ordered Ta0.5Nb0.5As0.5Sb0.5 (Pc, No. 7) by GGA-PBEsol -> unit cell volume (8 atoms) 151.5 Å³
NaCa2VF8 (Cmmm, No. 65) by r2SCAN+U -> unit cell volume 346.6 Å³, number of atoms in the cell 24, volume per atom 14.44 Å³
Ti6VCrMn8 (I4/mmm, No. 139) by PET-OMat-S (machine-learned potential) -> unit cell volume 410.2 Å³, number of formula units Z 2
CrNb3N4 (R-3m) by MACE-MPA-0 (machine-learned potential) -> unit cell volume (hexagonal axes) 247.4 Å³, number of atoms in the cell 24
MnF2 (P-3m1) by r2SCAN+rVV10 -> unit cell volume (3 atoms) 38.52 Å³, volume per atom 12.84 Å³
MnPS3 (C2/m) by OFR2 -> unit cell volume (20 atoms) 413.0 Å³
TiFe2Si (Fm-3m) by OFR2 -> unit cell volume 178.4 Å³, number of formula units Z 4, volume per atom 11.15 Å³
NaPuO2 (C2/c) by r2SCAN+U -> unit cell volume 482.6 Å³, number of atoms in the cell 32
NbTiCN (P2/m, No. 10) by HSE -> unit cell volume (8 atoms) 81.57 Å³
MoWO5 (C2/c, No. 15) by GGA-PBEsol -> unit cell volume (28 atoms) 335.8 Å³
Cs2NaAs3O9 (P21/c, No. 14) by r²SCAN -> unit cell volume 1083 Å³, number of atoms in the cell 60, volume per atom 18.05 Å³
Na2Ca2Th3N6 (R-3m, No. 166) by r2SCAN+rVV10 -> unit cell volume (hexagonal axes) 636.5 Å³, number of formula units Z 3
K5Cr8O16 (P-1) by PBE+U -> unit cell volume (Z = 1) 395.9 Å³
ThCo2 (P4332, No. 212) by r²SCAN -> unit cell volume 220.8 Å³, number of atoms in the cell 12
BaSrZrTiO6 (Pmmm, No. 47) by SevenNet-0 (machine-learned potential) -> unit cell volume 138.9 Å³, number of formula units Z 1, volume per atom 13.89 Å³
SrZnGeS4 (I-4) by PET-OMat-S+D3(BJ) (machine-learned potential) -> unit cell volume (Z = 2) 324.7 Å³
Ag3Si2 (R-3m) by GGA-PBEsol -> unit cell volume (hexagonal axes) 238.3 Å³, number of formula units Z 3
GaAlS3 (P21/m, No. 11) by r2SCAN+rVV10 -> unit cell volume (10 atoms) 208.7 Å³
Li2AgIn (F-43m, No. 216) by r²SCAN -> unit cell volume (16 atoms) 280.2 Å³
Na3SbSe3 (Pm-3m, No. 221) by r2SCAN+rVV10 -> unit cell volume (7 atoms) 190.3 Å³, volume per atom 27.19 Å³
BaHfSe3 (P-1, No. 2) by PET-OMat-S (machine-learned potential) -> unit cell volume 300.1 Å³, number of formula units Z 2
Mn5CuGa4 (P4/mmm, No. 123) by r²SCAN -> unit cell volume 140.5 Å³, number of formula units Z 1, volume per atom 14.05 Å³
TiNbCu3Al3 (P4mm, No. 99) by r²SCAN -> unit cell volume 116.1 Å³, number of atoms in the cell 8
Pb3Zn3S2Se4 (P-3m1, No. 164) by SevenNet-l3i5 (machine-learned potential) -> unit cell volume (Z = 1) 281.8 Å³
Ni8Zn3Ga3Sn10 (R3m, No. 160) by r²SCAN -> unit cell volume (hexagonal axes) 1278 Å³, number of formula units Z 3
NbV3O8 (P2/m, No. 10) by SevenNet-0 (machine-learned potential) -> unit cell volume (Z = 1) 131.9 Å³
InAl2Sb3 (Cc, No. 9) by r2SCANh -> unit cell volume (24 atoms) 742.6 Å³, volume per atom 30.94 Å³
Ba2TaSnO6 (P4/mmm) by MACE-MPA-0 (machine-learned potential) -> unit cell volume (Z = 1) 150.4 Å³
Fe2NiIrPt (Cm) by r²SCAN -> unit cell volume (10 atoms) 130.8 Å³, volume per atom 13.08 Å³
Zr2Co3Si5 (Ibam, No. 72) by r²SCAN -> unit cell volume (Z = 4) 543.2 Å³
FrK2F3 (P-3m1, No. 164) by GGA-PBEsol -> unit cell volume 130.1 Å³, number of atoms in the cell 6
B2 PuSe by optB86b-vdW -> unit cell volume (Z = 1) 44.66 Å³, volume per atom 22.33 Å³